First-principles data

DFT-LDA run on ordered Hf0.25Zr0.75Se2 in P-43m finished: unit cell volume (12 atoms) = 272.6 Å³, volume per atom = 22.72 Å³
DFT (PBE) run on Ba4ZrSnHf2O12 in I4/mmm finished: unit cell volume (Z = 2) = 594.8 Å³
r2SCAN meta-GGA run on Ti1 W2 in I4/mmm finished: volume of the unit cell = 95.59 Å³, number of atoms in the cell = 6, volume per atom = 15.93 Å³
rVV10 run on Sn1 Te2 in I4/mmm finished: volume of the unit cell = 400.3 Å³, number of atoms in the cell = 12
r2SCAN+rVV10 run on Al1 Se3 Si1 in R-3 finished: unit cell volume (hexagonal axes, 30 atoms) = 678.3 Å³, volume per atom = 22.61 Å³
MACE-MPA-0 (machine-learned potential) run on Hf4 Rh1 Ru1 in P4/mmm finished: unit-cell volume = 112.4 Å³, number of formula units Z = 1, volume per atom = 18.73 Å³
r2SCANh run on InTaO3 in Fd-3m finished: unit-cell volume (80 atoms) = 1178 Å³
rigid-ion Morse (force field) run on Ge1 O4 Ti1 in I4_1md finished: volume of the unit cell = 238.2 Å³, number of atoms in the cell = 24
SCAN+rVV10 run on Al1 As1 Ga1 P1 in R3m finished: conventional cell volume (hexagonal axes, 12 atoms) = 257.0 Å³
DFT (PBEsol) run on Si3GeO8 in C2 finished: unit cell volume = 354.7 Å³, number of formula units Z = 2
r2SCAN meta-GGA run on W4NiSi3 in I4/mcm finished: unit cell volume = 435.5 Å³, number of atoms in the cell = 32, volume per atom = 13.61 Å³
WC run on SnBiF in P-6m2 finished: cell volume (3 atoms) = 65.22 Å³
SevenNet-0 (machine-learned potential) run on CoNi3Cu2Sn2 in Fmmm finished: unit cell volume (Z = 4) = 425.0 Å³, volume per atom = 13.28 Å³
r2SCAN meta-GGA run on As4 La2 Ni3 Zn1 in P-4m2 finished: unit cell volume = 176.5 Å³, number of atoms in the cell = 10, volume per atom = 17.65 Å³
DFT (PBEsol) run on C1 Sb2 Ti6 in Fm-3m finished: unit-cell volume = 565.9 Å³, number of atoms in the cell = 36
PET-OMat-S (machine-learned potential) run on Ge1 Ru2 Si1 in P4/mmm finished: unit-cell volume = 53.18 Å³, number of formula units Z = 1